Calculated properties

formula & space group & theory & result \\
\hline
Cs2BaOs3O12 & R-3m & r²SCAN & energy above hull 21 meV/atom; cohesive energy 4.98 eV/atom; states at Fermi level 0.13 per eV per atom; unenhanced Sommerfeld coefficient 5.4 mJ/(mol K²); density 6.85 g/cm³; formation energy with spin-orbit coupling -1.553 eV/atom \\
intermetallic Mg5Ga3 & Cmmm & r²SCAN & energy above hull 53 meV/atom; cohesive energy 2.24 eV/atom; states at Fermi level 0.32 per eV per atom; unenhanced Sommerfeld coefficient 6.08 mJ/(mol K²); density 3.54 g/cm³ \\